{"compound": "Ga3AlAs2Sb2", "space_group": "Cm, no. 8", "system": "(010) slab, 10.5 Å thin film", "method": "PBEsol", "surface electron affinity (EA) [eV]": 4.29}
{"compound": "Sr5As4", "space_group": "Cmce, no. 64", "system": "(100) slab, terminated by As over 2 Sr, from the bulk band edges", "method": "HSE06", "surface electron affinity (EA) [eV]": 3.70}
{"compound": "KCu2H3Se2O10", "space_group": "C2/m, no. 12", "system": "(11-2) slab, terminated by a half-occupied layer of O over HO (out of HO2), CuHSeO2 (out of KCuHSe2O2), HO (out of HO2), a half-occupied layer of O and Cu, from the bulk band edges", "method": "r²SCAN", "surface electron affinity (EA) [eV]": 6.14}
{"compound": "MgHf2O5", "space_group": "Cmcm, no. 63", "system": "(100) slab, terminated by MgHf2O5 over MgHf2O5, from the bulk band edges", "method": "HSE06", "surface electron affinity (EA) [eV]": 0.78}
{"compound": "Cs2CaI4", "space_group": "I4/mmm, no. 139", "system": "(100) slab, 6.0 Å thin film", "method": "HSE06", "surface electron affinity (EA) [eV]": 1.53}
{"compound": "In2Se3", "space_group": "Cc", "system": "(010) surface, ending in In over Se, from the bulk band edges", "method": "r2SCAN+rVV10", "surface electron affinity (EA) [eV]": 5.36, "experiment": "In2Se3 (α): surface electron affinity = 3.6 eV (nanostructure, 57 nm thick nanosheet)"}
{"compound": "chalcopyrite silver gallium telluride", "system": "(101) slab, terminated by Ag over Te, from the bulk band edges", "method": "r2SCAN+rVV10", "surface electron affinity (EA) [eV]": 4.25}
{"compound": "CaZnF4", "space_group": "I41/a, no. 88", "system": "(112) slab, terminated by F over 2 F, from the bulk band edges", "method": "HSE06", "surface electron affinity (EA) [eV]": 2.65}
{"compound": "MgGa2S4", "space_group": "C2/c", "system": "(010) surface, ending in MgS2 over Ga2S2, from the bulk band edges", "method": "HSE06", "surface electron affinity (EA) [eV]": 3.35}
{"compound": "Ho2Zn(SO4)2(TeO3)2", "space_group": "P-1", "system": "(001) surface, ending in Ho over O, from the bulk band edges", "method": "HSE06", "remark": "4f levels left out", "surface electron affinity (EA) [eV]": 2.79}
{"compound": "Nd3UO6Cl3", "space_group": "P63/m, no. 176", "system": "(10-10) slab, terminated by Cl over Nd, from the bulk band edges", "method": "HSE06", "remark": "4f levels left out", "surface electron affinity (EA) [eV]": 3.82}
{"compound": "Ba2SrSb2", "space_group": "P-3m1, no. 164", "system": "(11-20) slab, 8.6 Å thin film", "method": "PBEsol", "surface electron affinity (EA) [eV]": 2.64}
{"compound": "chalcopyrite silver gallium selenide", "system": "(101) slab, terminated by Ag over Se, from the bulk band edges", "method": "HSE06", "surface electron affinity (EA) [eV]": 4.40}
{"compound": "Sr3CoNb2O9", "space_group": "C2/m, no. 12", "system": "(201) slab, terminated by CoNb2O6 over Sr3O3, from the bulk band edges", "method": "r2SCAN+U", "surface electron affinity (EA) [eV]": 3.02}
{"compound": "YCuZnAs2", "space_group": "P3m1, no. 156", "system": "(10-12) slab, terminated by As over YCu, from the bulk band edges", "method": "HSE06", "surface electron affinity (EA) [eV]": 3.62}
{"compound": "Mg2CdZn2Se5", "space_group": "R3m", "system": "(11-20) surface, 6.2 Å film", "method": "PBEsol", "surface electron affinity (EA) [eV]": 3.71}
{"compound": "lanthanum diselenide", "space_group": "P21/c, no. 14", "system": "(001) slab, terminated by LaSe2 over LaSe2, LaSe2, LaSe2 and LaSe, from the bulk band edges", "method": "HSE06", "surface electron affinity (EA) [eV]": 3.81}
{"compound": "BaCu2SnSeS3", "space_group": "P1", "system": "(110) surface, ending in S over S and Cu, from the bulk band edges", "method": "r2SCAN+rVV10", "surface electron affinity (EA) [eV]": 4.24}
{"compound": "MgZnSe2", "space_group": "Pmc21, no. 26", "system": "(100) slab, terminated by MgSe over ZnSe, from the bulk band edges", "method": "r2SCAN+rVV10", "surface electron affinity (EA) [eV]": 3.48}
{"compound": "InGa3BP5", "space_group": "R3m", "system": "(11-20) surface, 5.7 Å film", "method": "r²SCAN", "remark": "doubtful: the cells may differ in a second way, such as a distortion that only some of them made, so their differences needn't come from the stated change", "surface electron affinity (EA) [eV]": 4.71}
{"compound": "SrSnSiO5", "space_group": "C2/c", "system": "(10-2) surface, ending in 2 O over SrSnSiO, from the bulk band edges", "method": "HSE06", "surface electron affinity (EA) [eV]": 2.62}
{"compound": "VB2O4", "space_group": "C2/c", "system": "(110) surface, ending in O over B, from the bulk band edges", "method": "r2SCAN+U", "surface electron affinity (EA) [eV]": 1.61}
{"compound": "La2Ti3O9", "space_group": "C2/m, no. 12", "system": "(31-1) slab, terminated by La2O3 over Ti3O6, from the bulk band edges", "method": "HSE06", "surface electron affinity (EA) [eV]": 1.88}
{"compound": "LiSbS2", "space_group": "R-3, no. 148", "system": "(13-44) slab, terminated by 0.333333 Li (out of LiSbS2) over Li0.666667SbS2 (out of LiSbS2) and LiSbS2, from the bulk band edges", "method": "r²SCAN", "surface electron affinity (EA) [eV]": 3.74}